Simulation summary

Task: estimate the r2SCAN+rVV10 result for ScAlZrSe5 [Pm].
Answer: unit cell volume (80 atoms) 2026 Å³

Q: What does r2SCAN+rVV10 give for silver selenide [P212121]?
A: The unit cell volume (12 atoms) is 235.6 Å³ and the volume per atom is 19.63 Å³.

Task: estimate the MACE-MPA-0 (machine-learned potential) result for V7Pd [Im-3m].
Answer: unit cell volume 215.5 Å³ and number of atoms in the cell 16

Q: What does r2SCAN+rVV10 give for In4Ga4GeSiTe8 [P-4]?
A: The unit cell volume is 565.0 Å³, the number of formula units Z is 1 and the volume per atom is 31.39 Å³.

Task: estimate the r²SCAN result for Mo3P2 [P4/mbm].
Answer: unit cell volume 140.7 Å³ and number of formula units Z 2

Task: estimate the HSE result for Ca6SnO8 [P63/mmc].
Answer: unit cell volume (30 atoms) 433.2 Å³ and volume per atom 14.44 Å³

Q: What does r2SCAN+rVV10 give for CsIn3Br4 [Pmmn]?
A: The unit cell volume (16 atoms) is 556.2 Å³.

Q: What does PET-MAD-S 1.6 (machine-learned potential) give for Rb2PtC2 [P-3m1]?
A: The unit cell volume is 129.0 Å³ and the number of formula units Z is 1.

Q: What does r²SCAN give for NiRu [R-3m]?
A: The unit cell volume (hexagonal axes, Z = 6) is 147.0 Å³.

Task: estimate the r2SCAN+rVV10 result for Mo16S31 [R3m].
Answer: unit cell volume (hexagonal axes) 2570 Å³ and number of atoms in the cell 141

Q: What does r2SCAN+rVV10 give for Mg3Se2S [Cc]?
A: The unit cell volume is 595.2 Å³ and the number of atoms in the cell is 24.

Q: What does r²SCAN give for Cd4SSe3 [Pmn21]?
A: The unit cell volume is 447.3 Å³ and the number of atoms in the cell is 16.

Q: What does GGA-PBE give for CrFe4Si3 [Im-3m]?
A: The unit cell volume is 171.2 Å³ and the number of atoms in the cell is 16.

Q: What does r2SCAN+rVV10 give for Cu3CdSbS5 [P3]?
A: The unit cell volume (Z = 4) is 808.8 Å³.

Q: What does r2SCAN+rVV10 give for Si3S4 [Cmmm]?
A: The unit cell volume (14 atoms) is 341.9 Å³.

Task: estimate the rev-vdW-DF2 result for NiBr2 [P42/mnm] (remark: doubtful: a missing or small moment may come from starting with too little spin, or none).
Answer: unit cell volume 130.9 Å³ and number of formula units Z 2